Calculated properties

formula & space group & functional & result \\
\hline
SnCd$_2$Sc & No. 123 & r²SCAN+rVV10 & net magnetic moment 0.00 μB/atom \\
Ba3BiRh2O9 & P-3m1 & DFT-r2SCAN & volume 14.3 Å³/atom \\
Fe$_5$V$_4$Ti & No. 123 & DFT-r2SCAN & bulk modulus 116 GPa \\
Ga$_3$Mo$_2$Hf$_4$C$_3$ & No. 15 & DFT-r2SCAN & mean Bader basin volume (Hf) 13.2 Å³; mean Bader basin volume (Mo) 14.8 Å³; mean Bader basin volume (Ga) 20.2 Å³; mean Bader basin volume (C) 11.8 Å³ \\